[LDA] NaAgCdGeSe4 [I-4] (remark: doubtful: it includes the strain energy of another functional's geometry): energy of mixing from Na2CdGeSe4 and Ag2CdGeSe4 in the I-4 structure = -5.804 meV/atom
[HSE06] trigonal LaAuZnAs₂ [P3m1]: computed band gap = 0.00 eV
[r²SCAN] monoclinic Zr₂Se₃ [P2₁/m]: nearest neighbours (Zr–Se) = 2.66 Å
[MACE-MPA-0 (machine-learned potential)] Zr3Ti3Au2 [Pmm2], neutral Au vacancy (site 1 of 2), 32-atom cell, from the pure elements: formation energy = 3.29 eV
[r²SCAN+rVV10] orthorhombic LaY₂Bi₃ [Immm]: states at the Fermi level = 0.11 per eV per atom
[r²SCAN] a-ITZO (Sn:Zn:In = 75:14:11) (remark: a learned potential made the glass): static dielectric constant = 15.160
[r²SCAN] monoclinic Rb₂Cu₂ScS₄ [C2/m]: states at the Fermi level per eV per atom of its element (Cu 3d) = 0.58, states at the Fermi level per eV per atom of its element (Sc 3d) = 0.053, states at the Fermi level per eV per atom of its element (S 3p) = 0.41
[r²SCAN] Li4TiTcO6 [C2]: mean Bader basin volume (Li) = 2.9 Å³, mean Bader basin volume (Ti) = 6.7 Å³, mean Bader basin volume (Tc) = 10.4 Å³, mean Bader basin volume (O) = 13.2 Å³
[r²SCAN+SOC] orthorhombic Hf₂WC₂N [Imm2]: density of states within about 0.2 eV of the Fermi level = 0.292 states/eV per atom
[r²SCAN+U] triclinic Mn₂P₃O₁₀ [P-1]: log moment slope with log volume = 0.03, hydrostatic bulk modulus = 35.6 GPa
[r²SCAN] rhombohedral MnCo [R-3m], nonmagnetic calculation: density = 9.32 g/cm³, cohesive energy = 3.49 eV/atom, states at Fermi level = 1.652 per eV per atom
[r²SCAN+U] Rb4TlCu3F12 [Im-3m]: sizes of spin moments (with spin-orbit coupling, Tl) = 0.18 μB, sizes of spin moments (with spin-orbit coupling, Cu) = 0.77 μB, net spin moment (with spin-orbit coupling) = 1.99 μB per formula unit
[HSE06] In5AlP4As2 [P3m1], +1.6% biaxial strain in the (0001) plane: lattice constant a = 4.230 Å, lattice constant c = 20.35 Å, density = 4.606 g/cm³, mean distance to the nearest neighbour = 2.539 Å, shortest distance from As to its first shell of neighbours = 2.551 Å, longest distance from As to its first shell of neighbours = 2.658 Å
[r²SCAN] monoclinic Cs₂SrGe₂Se₂S₂ [C2/m]: formation energy = -1.19 eV per atom
[r²SCAN+rVV10] Ta₂N(10-10)/NiSi(001) stack: work of separation = 3.97 J/m², shortest distance across = 1.92 Å, contact potential = -0.34 eV
[r²SCAN+rVV10] tetragonal Sn₄S₅ [I4/m]: states at the Fermi level = 0.37 per eV per atom